Simulation summary

Formula  Symmetry  Method  Density of states at the Fermi energy [per eV per atom]
ordered Hf₀.₂₅Zr₀.₇₅Nb₂  R3m  DFT (r2SCAN)  1.79
ZnIn  P6₃/mmc  DFT (r2SCAN)  0.30